formula & symmetry & theory & remark & total magnetic moment [μB per formula unit] \\
\hline
Zr3AsS5 & C2/m & r2SCAN+rVV10 & - & 0.00 \\
dilithium nickel tetrafluoride & I4/mmm & r2SCAN meta-GGA & - & 0.00 \\
CsFeAs & P4/nmm & r2SCAN+rVV10 & - & 0.00 \\
BiTiSbO₆ & P3̄1c & HSE06 hybrid DFT & - & 0.00 \\
CoPd₂Ni & P3m1 & DFT (PBEsol) & another spin order may be lower & 3.21 \\
CdMnTe2 & P4/mmm & PBE+SOC & not the ground state & 4.79 \\
Sr₂Ca₃Mn₃O₁₂ & I4mm & r2SCAN meta-GGA & the magnetic order is undecided & 7.01 \\
C₁₀H₁₂CoN₆O₆ & C2/c & r2SCAN+rVV10 & - & 3.00 \\
HfAs & Cmcm & r2SCAN meta-GGA & - & 0.00 \\
La₂Mg₃Sb₄ & P3̄m1 & r2SCAN+rVV10 & - & 0.00 \\
Ni12AlAgCu2 & P-1 & HISS & another spin order may be lower & 10.53 \\
BaYCuSe₃ & Cmcm & r2SCAN+rVV10 & - & 0.00 \\